crystal & space group & theory & remark & result \\
\hline
Cs2InPO4 & P213 & HSE06 & - & total magnetic moment per formula unit 0.00 μB \\
rock-salt CrN & - & PBE & not the ground state & total magnetic moment 2.09 μB per formula unit \\
OsS₂ & Pnnm & r2SCAN & - & total magnetic moment 0.00 μB per formula unit \\
GaAlSb2 & R3m & HSE06+D3 & - & total magnetic moment per formula unit 0.00 μB \\